[hybrid DFT (HSE06)] ZnFeCrO4 (Imma): volume of the unit cell (Z = 4) = 294.3 Å³, volume per atom = 10.51 Å³
[DFT-PBEsol] PdNi2Sn (Fm-3m, #225): volume of the unit cell = 217.0 Å³, number of atoms in the cell = 16
[PET-OMAD-S (machine-learned potential)] Sr2WO5 (C2/c, #15): volume of the unit cell = 462.6 Å³, number of formula units Z = 4
[PET-OMAD-S (machine-learned potential)] TaNi3 (Pmmn, #59): volume of the unit cell (8 atoms) = 95.04 Å³
[r²SCAN+rVV10] K3Ce2ZrS6 (C2/m, #12): volume of the unit cell = 626.2 Å³, number of atoms in the cell = 24
[DFT-PBEsol] La2ScFeO6 (R-3, #148) (remark: doubtful): volume of the unit cell (hexagonal axes, Z = 3) = 354.3 Å³
[MACE-MPA-0 (machine-learned potential)] Sr2CaBN3 (P4/mmm, #123): volume of the unit cell (Z = 1) = 119.2 Å³, volume per atom = 17.03 Å³
[DFT (r2SCAN)] AlMo3Se3 (P63/m, #176): volume of the unit cell = 295.5 Å³, number of atoms in the cell = 14
[DFT-PBEsol] Sr2MgB2S6 (C2/m, #12): volume of the unit cell (Z = 2) = 450.7 Å³
[vdW-DF-C09] MgCdCl2 (C2/m, #12): volume of the unit cell (8 atoms) = 186.4 Å³
[rVV10] N4I3BrCl4 (P-1, #2): volume of the unit cell = 355.8 Å³, number of formula units Z = 1, volume per atom = 29.65 Å³
[r²SCAN+D3(BJ)] HfPt2S2Se4 (P3m1, #156): volume of the unit cell (Z = 1) = 196.2 Å³, volume per atom = 21.80 Å³
[MACE-MPA-0 (machine-learned potential)] LiAg7 (Fm-3m, #225): volume of the unit cell (32 atoms) = 567.4 Å³
[rSCAN] delafossite AgInO2 (R-3m): volume of the unit cell (hexagonal axes) = 177.1 Å³, number of atoms in the cell = 12
[DFT-PBE] tiemannite (HgSe): volume of the unit cell = 245.8 Å³, number of atoms in the cell = 8
[rev-vdW-DF2] Cr2PdTe6 (P-31m, #162): volume of the unit cell = 227.0 Å³, number of atoms in the cell = 9
[DFT-PBEsol] In2GaAlO6 (R3): volume of the unit cell (hexagonal axes) = 319.4 Å³, number of formula units Z = 3, volume per atom = 10.65 Å³
[DFT-PBEsol] Ga2Al3Sb5 (Cm, #8): volume of the unit cell = 578.6 Å³, number of formula units Z = 2
[DFT (LDA)] TiIrAgGa (F-43m, #216): volume of the unit cell = 235.6 Å³, number of atoms in the cell = 16, volume per atom = 14.72 Å³
[PET-MAD-S 1.6 (machine-learned potential)] CaAg2PbSSe3 (P1, #1): volume of the unit cell = 207.0 Å³, number of atoms in the cell = 8
[DFT (r2SCAN)] HfSnO3 (R3m, #160): volume of the unit cell (hexagonal axes, Z = 3) = 215.7 Å³
[hybrid DFT (HSE06)] SrB4O7 (C2, #5): volume of the unit cell = 202.3 Å³, number of atoms in the cell = 24
[PET-MAD-S 1.6 (machine-learned potential)] BaYPt2 (Amm2, #38): volume of the unit cell = 211.6 Å³, number of atoms in the cell = 8
[optB88-vdW] ZnScAsSe (R3m, #160): volume of the unit cell (hexagonal axes, 12 atoms) = 313.1 Å³, volume per atom = 26.09 Å³